Q: What does DFT-PBEsol give for Co4TiZrSi4 (C2/m)?
A: The cell volume is 256.3 Å³ and the number of formula units Z is 2.

Q: What does DFT-PBE give for InGaAlAs3 (P3m1)?
A: The cell volume is 154.3 Å³ and the number of atoms in the cell is 6.

Task: estimate the DFT (LDA) result for KLiO (Cmce).
Answer: cell volume (24 atoms) 327.4 Å³

Q: What does SevenNet-0 (machine-learned potential) give for BaCa3Ru4O12 (Pm)?
A: The cell volume is 245.0 Å³ and the number of formula units Z is 1.

Q: What does DFT-PBEsol give for cubic Laves phase SrPd2 (Fd-3m)?
A: The cell volume is 471.2 Å³, the number of formula units Z is 8 and the volume per atom is 19.63 Å³.

Q: What does MACE-MPA-0+D3(BJ) (machine-learned potential) give for In2S3 (Cc)?
A: The cell volume (Z = 4) is 500.1 Å³.

Task: estimate the r²SCAN+rVV10 result for columbite CdTa2O6.
Answer: cell volume 443.5 Å³ and number of formula units Z 4

Task: estimate the DFT (r2SCAN) result for BaYO(BO3) (Pmma).
Answer: cell volume 204.5 Å³ and number of atoms in the cell 14

Q: What does revTPSS give for LaZnSi (P4/nmm)?
A: The cell volume is 130.7 Å³, the number of atoms in the cell is 6 and the volume per atom is 21.78 Å³.

Task: estimate the DFT-PBE result for B2 HfNi.
Answer: cell volume (2 atoms) 32.28 Å³

Q: What does GFN1-xTB (tight binding) give for GaN (P63/mmc)?
A: The cell volume (Z = 2) is 45.26 Å³ and the volume per atom is 11.32 Å³.

Task: estimate the DFT-PBEsol result for LiTa4C4 (I4/m).
Answer: cell volume 217.4 Å³ and number of formula units Z 2

Q: What does PBE+D3(BJ) give for cubic SrSnO3?
A: The cell volume (5 atoms) is 69.56 Å³.

Q: What does DFT (r2SCAN) give for NaSbO3 (Ima2)?
A: The cell volume is 346.8 Å³ and the number of formula units Z is 4.

Q: What does DFT (r2SCAN) give for Li2MgGeO4 (Imma)?
A: The cell volume (32 atoms) is 278.7 Å³.

Q: What does DFT (r2SCAN) give for YZrCo4 (F-43m)?
A: The cell volume (24 atoms) is 349.9 Å³.

Q: What does TM give for Mg2PtPd (P4/mmm)?
A: The cell volume is 61.45 Å³ and the number of atoms in the cell is 4.

Task: estimate the DFT (r2SCAN) result for EuCu5 (P6/mmm).
Answer: cell volume 90.90 Å³ and number of atoms in the cell 6

Q: What does SevenNet-l3i5 (machine-learned potential) give for CdCo2P2 (I4/mmm)?
A: The cell volume (Z = 2) is 133.7 Å³.

Q: What does r²SCAN+rVV10 give for K8AuI4Br3 (R-3m)?
A: The cell volume (hexagonal axes) is 1869 Å³ and the number of formula units Z is 3.

Q: What does r²SCAN+rVV10 give for Ge5As2Te (Imm2)?
A: The cell volume is 790.1 Å³ and the number of atoms in the cell is 32.

Task: estimate the DFT (r2SCAN) result for Ti3N2 (Immm).
Answer: cell volume 113.4 Å³ and number of atoms in the cell 10

Task: estimate the MS-B86bl result for fluorite-type PtAl2.
Answer: cell volume (12 atoms) 207.5 Å³

Q: What does DFT (r2SCAN) give for TaRh2Al (P4/mmm)?
A: The cell volume (Z = 1) is 57.61 Å³.

Task: estimate the DFT (r2SCAN) result for Li4Mg2PbSn (R-3m).
Answer: cell volume (hexagonal axes) 455.3 Å³, number of formula units Z 3 and volume per atom 18.97 Å³

Task: estimate the PET-MAD-S 1.6 (machine-learned potential) result for Sr5CaZn4 (P4/mmm).
Answer: cell volume (10 atoms) 330.2 Å³

Q: What does MACE-MPA-0 (machine-learned potential) give for Hf3Zr2ScCoBi2 (Ama2)?
A: The cell volume is 786.3 Å³ and the number of atoms in the cell is 36.

Q: What does DFT (r2SCAN) give for InPbO3 (P-31m)?
A: The cell volume (10 atoms) is 184.9 Å³.

Task: estimate the SCAN+rVV10 result for BiAsO4 (I41/a).
Answer: cell volume 302.4 Å³ and number of atoms in the cell 24

Q: What does DFT-PBEsol give for ScInAl2O6 (R3)?
A: The cell volume (hexagonal axes) is 299.7 Å³ and the number of formula units Z is 3.

Q: What does r²SCAN+U give for Ba6Mg2MnZrMo2O18 (I4/mmm)?
A: The cell volume (60 atoms) is 798.6 Å³.

Q: What does rev-vdW-DF2 give for PbZnS2 (R-3m)?
A: The cell volume (hexagonal axes, 24 atoms) is 611.3 Å³.